Calculations on As2 Bi1 Li12 P1 (Imm2, orthorhombic) with vdW-DF yield a volume of 17.7 Å³ per atom.

Calculations on Eu1 Ge3 Ir1 (I4mm, tetragonal) with r2SCAN meta-GGA yield an electrons per atom (filled shells, Ge 4s) of 1.4, a band centre from the Fermi level (filled shells, Ge 4s) of -8.66 eV, an electrons per atom (filled shells, Ge 4p) of 2.6 and a band centre from the Fermi level (filled shells, Ge 4p) of -3.56 eV.

Calculations on Co1 Eu1 Zn3 (Pm-3m, cubic) (at 15 GPa) with DFT (PBEsol) yield a net moment of 1.36 μB per atom.

Calculations on the BAs(111)B/BaAu2P4(011) heterojunction with r²SCAN+rVV10 with HSE06 band edges yield a valence offset (film less substrate) of -0.05 eV and a conduction offset (film less substrate) of 0.93 eV.

Calculations on the La 3d5/2 photoelectron line of La3 O6 Y1 (Ia-3, cubic) with HSE06 hybrid DFT yield a binding energy from the valence band top of 826.69 eV.

Calculations on the (310) surface of AgMg8Cd7Te16 (Pm) with r2SCAN meta-GGA yield a surface energy of 0.29 J/m².

With PBEsol+D3(BJ), we obtain for rock-salt cesium hydride (Fm-3m, cubic) a bulk modulus of 12 GPa. Experimentally, CsH (Fm-3m) has a bulk modulus of 8 GPa (NaCl structure).

With r²SCAN-L, we obtain for CrPd3 (Pm-3m) (on the lattice of CrRh3) a density of states within about 0.2 eV of the Fermi level of 1.265 states/eV per atom, a mean Fermi velocity of 2.606 10⁵ m/s, a spin polarisation near the Fermi level of 48.81 % and a largest spin moment on one atom of 2.947 μB.

Calculations on an aluminum dopant on a zirconium site complexed with a lanthanum dopant on a hafnium site (Al(Zr)–La(Hf)) in HZO (HfZrO4) (Pc, monoclinic) (an ordered alloy) with r2SCAN meta-GGA yield a metastable transition level above valence band (-1/-2) of 0.58 eV.

With r2SCAN meta-GGA, we obtain for Mg4 Nb2 O9 (P-3c1, trigonal) an energy above hull of 0.0 meV/atom, a cohesive energy of 6.02 eV/atom and a density of 4.39 g/cm³.

With r²SCAN+rVV10, we obtain for C10H10Br4 (P21/c, monoclinic) an energy above hull of 103 meV/atom, a cohesive energy of 4.50 eV/atom and a density of 2.54 g/cm³.

With PBE0, we obtain for C on B's site next to S on N's site in BN (F-43m) (remark: C_B–S_N can rearrange into a lower defect) a binding energy (positive if they attract) (C_B(+1) + S_N(+1) → C_B–S_N(+2)) of -0.57 eV and a binding energy (positive if they attract) (C_B(0) + S_N(+1) → C_B–S_N(+1)) of 0.71 eV.

With r²SCAN+rVV10, we obtain for Mg(BF4)2 (C2/m) a rms displacement along one axis at 298 K (Mg) of 0.103 Å, a rms displacement along one axis at 298 K (B) of 0.107 Å and a rms displacement along one axis at 298 K (F) of 0.146 Å.

Calculations on Cu3 Er3 Sb4 (I-43d, cubic) (at 600 K) with r2SCAN meta-GGA yield a frequency below which heat is carried (50%) of 31 cm-1 and a frequency below which heat is carried (90%) of 107 cm-1.

Calculations on Ba3 Ga2 Si1 Sn1 (Imm2, orthorhombic) with r2SCAN meta-GGA yield an interband ε2 (3 eV) of 13 and an interband ε2 (5 eV) of 6.2.

With DFT-LDA, we obtain for ScSn2NbO6 (Amm2) (remark: doubtful) a mean electron mass of 0.38 electron masses.

Calculations on C3 O9 Rb2 Sr2 (I213, cubic) with r2SCAN meta-GGA yield an electronic permittivity of 2.52, an ionic permittivity of 5.17, a refractive index of 1.59, a birefringence of 0.000, a reflectance below the gap of 0.052 and an electronic polarisability of 19.1 Å³ per formula unit.

Calculations on HfSi on a 3C-SiC(110) substrate with r²SCAN with HSE06 band edges (remark: this method failed its lab check) yield an electron barrier of 0.46 eV and a hole barrier of 1.76 eV.

Calculations on Ga4 Pt1 Rh1 Sc2 (Amm2, orthorhombic) with r2SCAN meta-GGA yield a states at the Fermi level of 0.50 per eV per atom.

With r2SCAN meta-GGA, we obtain for Co2 In1 La2 (Cmmm, orthorhombic) a log moment slope with log volume of 0.81 and a hydrostatic bulk modulus of 56.3 GPa.

With r2SCAN meta-GGA, we obtain for Fe4Au (I4/m) a colour CIELAB (L*) of 79, a colour CIELAB (a*) of 3, a colour CIELAB (b*) of 3 and a colour CIELAB (C*) of 4.

Calculations on Ca3 Mg1 Pt8 (R3m, rhombohedral) with r2SCAN meta-GGA yield a volume of 18.3 Å³ per atom.

Calculations on Cl8 K2 Pb1 U1 (P2/m, monoclinic) with r²SCAN+U yield a site moments (U) of 1.86 μB.

Calculations on Na2FeU2(C2O4)6·4H2O (P-1, triclinic) with r²SCAN+U yield a bulk over shear modulus of 2.19, a longitudinal sound speed of 4.49 km/s, a transverse sound speed of 2.39 km/s, a mean sound speed of 2.67 km/s, a Debye temperature of 357 K and a minimum lattice thermal conductivity of 1.0 W/(m K).

Calculations on Ge2 La3 Nb2 (P4/nmm, tetragonal) with r2SCAN meta-GGA (remark: the magnetic order is undecided) yield a net moment of 0.18 μB per atom.

Calculations on copper niobate (CuNb2O6) (P-1, triclinic) with r2SCAN meta-GGA (remark: not the ground state; doubtful) yield a hole mass (harmonic mean over directions) of 1.264 m_e.

Calculations on Cu2 Hf1 Se1 Te2 (C2/m, monoclinic) (at 600 K) with r2SCAN meta-GGA yield a lattice thermal conductivity of 1.2 W/(m K), an isotopically pure lattice thermal conductivity of 1.2 W/(m K), a lattice thermal conductivity in 100 nm grains of 0.89 W/(m K), a lattice thermal diffusivity of 0.71 mm²/s, an isochoric heat capacity of 1.72 MJ/(m³ K) and a heat capacity weighted anharmonic linewidth percent of frequency of 5.6.

With r2SCAN meta-GGA, we obtain for the Sc 2p photoelectron line of Ga3 N4 Sc1 (Cm, monoclinic) (reference: scandium, in space group 194) a binding energy from the valence band top of 397.51 eV, a binding energy shift of -0.79 eV, an initial state part of the shift of -2.89 eV and a screening part of the shift of 2.09 eV.

Calculations on P1 Pd1 (P63/mmc, hexagonal) with r2SCAN meta-GGA yield a root-mean-square Fermi velocity of 7.63 10⁵ m/s, a plasma frequency along a of 5.62 eV, a plasma frequency along b of 5.62 eV and a plasma frequency along c of 7.59 eV.

With HSE06 hybrid DFT, we obtain for S7 Se1 Ta3 W1 (R3m, rhombohedral) a calculated band gap of 0.00 eV.

Calculations on a film, in (001) orientation, of lutetium orthovanadate (LuVO4) (about 8 Å thick (on the ordered crystal's own axes)) with HLE16 yield an ionization potential of 8.91 eV.

With r2SCAN meta-GGA, we obtain for Cu1 Ga1 O4 Pt1 (Imma, orthorhombic) (at 600 K) a lattice thermal conductivity within one 100 nm grain (a) of 2.6 W/(m K), a lattice thermal conductivity within one 100 nm grain (b) of 3.1 W/(m K) and a lattice thermal conductivity within one 100 nm grain (c) of 2.3 W/(m K).